{"compound": "Ba3CaPd", "space_group": "Pm-3m", "method": "DFT-r2SCAN", "unit cell volume [Å³]": 253.4, "number of atoms in the cell": 5, "volume per atom [Å³]": 50.68}
{"compound": "perovskite KCuF₃", "space_group": "I4/mcm", "method": "DFT-r2SCAN", "unit cell volume [Å³]": 265.4, "number of formula units Z": 4}